formula	symmetry	theory	result
AlB4Sb3As2	#160	SCAN+rVV10	unit-cell volume (hexagonal axes) 541.0 Å³; number of formula units Z 3
Ni3Pt	#139	r²SCAN	volume of the conventional unit cell 189.9 Å³; number of atoms in the cell 16; volume per atom 11.87 Å³
C7H7NO3S	#2	HSE06+D3	unit-cell volume 382.0 Å³; number of atoms in the cell 38
Rb2Pd3PtSe6	P-3m1	r2SCAN+rVV10	conventional cell volume 316.4 Å³; number of formula units Z 1